Calculated properties

Calculations on LuNiGe₂ (Immm) with DFT-r2SCAN (remark: metallic, and in good metals electrons carry most of the heat) yield a K/G of 1.91, a speed of longitudinal sound waves of 4.61 km/s, a transverse sound velocity of 2.56 km/s, a Debye sound velocity vD of 2.86 km/s, a Debye temp. of 332 K and a lower limit of lattice thermal conductivity of 0.83 W m-1 K-1.
Calculations on the (101̄1) face of TiVO₃ (R3̄) (O termination above V, from the bulk band edges) with DFT-HSE06 yield a surface ionization potential of 4.18 eV.
With DFT-r2SCAN, we obtain for Ta₄Si (P1̄) an E_form of -0.33 eV atom⁻¹.
Calculations on VRhIr₂ (Cmcm) with DFT-r2SCAN yield a net spin moment of 0.00 Bohr magnetons per atom.
Calculations on electrons in 2H-WS2 (P63/mmc) with HSE06 + SOC yield a Seebeck coefficient α for a doping density of 1e+18/cm³ at 300 K of -630 uV/K, a Seebeck coefficient α for a doping density of 1e+19/cm³ at 300 K of -432 uV/K, a Seebeck coefficient α for a doping density of 1e+20/cm³ at 300 K of -238 uV/K and a Seebeck coefficient α for a doping density of 1e+21/cm³ at 300 K of -74 uV/K.
Calculations on Sr₃NiIrO₆ (R3̄c) with r2SCAN+U yield a magnitude of the Ni spin magnetic moment with spin-orbit coupling of 1.66 μB.
With r2SCAN+rVV10, we obtain for Cs₂HgPuCl₆ (Pmmn) a net spin moment of 0.00 Bohr magnetons per atom.
Calculations on β-GaO(OH) (Pmn21) with DFT-r2SCAN yield an electron DOS mass mde of 0.31 m₀, a Nc at 300 K of 4.4e+18 per cm³, a gap to the next-higher conduction band of 4.37 eV, a valence-band hole effective mass of 2.9 m₀, a mdh* of 6.9 m₀ and an effective density of states in the valence band at 300 K of 4.5e+20 per cm³.
With r2SCAN + SOC, we obtain for Ca₂Bi₂O₂Se₃ (C2/m) (remark: The undoped crystal's own electrons and holes change the coefficient by 10 μV/K or more up to 10¹⁸ per cm³ at 900 K, and the second set's often at heavier doping and lower temperature too. Those values hang on the gap, and on giving electrons and holes the same relaxation time. r2SCAN usually makes a gap too narrow. HSE06 gives these bands a gap of 0.97 eV) a Seebeck coefficient along the most conductive principal axis at 600 K without doping of 313 uV/K, a Seebeck coefficient along the most conductive principal axis at 900 K without doping of 245 uV/K, an undoped Seebeck coefficient along the second-best conducting direction at 600 K of -128 uV/K, an undoped Seebeck coefficient along the second-best conducting direction at 900 K of -35 uV/K, an intrinsic Seebeck coefficient along the least conductive principal axis at 600 K of 550 uV/K and an intrinsic Seebeck coefficient along the least conductive principal axis at 900 K of 424 uV/K.
Calculations on Rb3Pu(PO4)2 (C2/m) with r2SCAN+U yield a phosphorus electric field gradient (Vzz) of -2.27 ×10²¹ V/m² and an asymmetry parameter η of the P EFG tensor of 0.19.
Calculations on Na₂Ga₂SiSe₆ (I4/mcm) with r2SCAN+rVV10 yield a mean atomic volume of 24.6 Å3/atom.
Calculations on LaY₄Al₅ (P4/mmm) with DFT-r2SCAN yield a bulk modulus of 62 GPa.
Calculations on BaScCr₂O₈ (P3̄m1) with r2SCAN+U yield a barium electric field gradient (Vzz) of -15.6 ×10²¹ V/m², an asymmetry parameter η of the Ba EFG tensor of 0.01, a size of the Ba NMR quadrupolar coupling CQ of 89.0 MHz, a highest nuclear quadrupole resonance frequency of barium of 44.5 MHz, a scandium electric field gradient (Vzz) of -2.20 ×10²¹ V/m² and an asymmetry parameter η of the Sc EFG tensor of 0.04.
With r2SCAN+rVV10, we obtain for the (114) face of AgAl₃As₂Te₂ (P4̄m2) (AlAsTe termination above AgAl) a surface energy per unit area of 0.65 J/m².
With r2SCAN+rVV10, we obtain for Sc2Mn2CSi2 (I4/mmm) an electronic DOS in a window of about ±0.4 eV centered on the Fermi energy of 0.658 states/eV per atom, a spin polarization P close to the Fermi level of 3.90 % and a highest spin moment of any atom of 1.009 μB.
Calculations on willemite-type zinc orthogermanate with DFT-r2SCAN yield a mean phonon frequency ⟨ω⟩ for Zn atoms of 190 cm-1, a mean phonon frequency ⟨ω⟩ for Ge atoms of 300 cm-1 and a mean phonon frequency ⟨ω⟩ for O atoms of 469 cm-1.
With r2SCAN+rVV10, we obtain for lanthanum bismuthide (100) on a Si₂CN₄(100) substrate a shortest interatomic distance across the interface of 2.42 Å and a potential step due to the interface dipole of -1.10 eV.
Calculations on Ta(110) on TiN(001) (rock salt structure) with r2SCAN+rVV10 yield a work of separation (WoS) of 2.78 J/m², an effective work of adhesion min(W_sep, 2γ_metal) of 2.78 J/m², a Young's contact angle of 91 ° and an interface spacing of 1.60 Å.
With DFT-PBEsol, we obtain for CaPtPb2O6 (Cmmm) (+4.5% uniaxial strain along [100]) a softest optical mode frequency at q = 0 (negative if unstable) of 44.77 cm-1.
With r2SCAN+rVV10, we obtain for C₁₅H₂₀N₄ (C2/m) an average net Bader charge per C atom of 0.07 e, an average net Bader charge per H atom of 0.03 e and an average net Bader charge per N atom of -0.40 e.
With r2SCAN+rVV10, we obtain for BiGaAl2S6 (C2/c) an E_form of -0.87 eV atom⁻¹.
With r2SCAN+U, we obtain for FrCoO₂ (Cmcm) an oxygen electric field gradient (Vzz) of 2.11 ×10²¹ V/m², an asymmetry parameter η of the O EFG tensor of 0.40, a size of the O NMR quadrupolar coupling CQ of 1.31 MHz and a highest nuclear quadrupole resonance frequency of oxygen of 0.380 MHz.
With r2SCAN with HSE06 band edges, we obtain for S vacancy in MgBe2S3 (Cc) (site 4a at 0.36 0.23 0.63, in the growth that favours it most) (remark: further charges may be stable) an E_form (EF at midgap) of 1.90 eV.
Calculations on Fe4Ni15As (P4/mmm) with DFT-r2SCAN yield a Drude plasma frequency of 4.34 eV, a Fermi-surface rms average of vF of 3.54 ×10⁵ m/s, a resistivity–mean free path product (ρλ) of 13.1 ×10⁻¹⁶ Ω m², an ωp,min of 3.50 eV, a max. plasma freq. of 4.71 eV and an electrical resistivity times electron mean free path (ρ·λ) for transport along the best axis of 11.0 ×10⁻¹⁶ Ω m².